Calculated properties

Compound & Symmetry & Method & Unit cell volume (hexagonal axes, 18 atoms) [Å³] \\
\hline
HfVO4 & R-3m & MACE-MPA-0 (machine-learned potential) & 181.5 \\